First-principles data

Compound & Symmetry & Functional & Unit cell volume [Å³] & Number of atoms in the cell \\
\hline
CuAs2O6 & P-1 & rev-vdW-DF2 & 125.0 & 9 \\